DFT results

TiNb5Sb2 [P-4m2] by DFT (r2SCAN) => nearest neighbours (Ti–Nb) 2.62 Å, nearest neighbours (Nb–Nb) 2.64 Å, nearest neighbours (Nb–Sb) 2.92 Å
BaMgAu$_4$In$_2$ [R$\bar{3}$m] by DFT (r2SCAN) => nearest neighbours (Au–In) 2.79 Å, nearest neighbours (Mg–Au) 2.81 Å, nearest neighbours (Ba–Au) 3.42 Å
C16H16N2O2Pd [P21/c] by r²SCAN+rVV10 => nearest neighbours (H–C) 1.08 Å, nearest neighbours (C–O) 1.29 Å, nearest neighbours (N–C) 1.35 Å, nearest neighbours (Pd–O) 1.99 Å
ordered Sn$_3$AsTe$_{1.5}$S$_{0.5}$ [C2/m] by r²SCAN+rVV10 => nearest neighbours (Sn–As) 2.88 Å, nearest neighbours (Sn–S) 2.90 Å, nearest neighbours (Sn–Te) 3.08 Å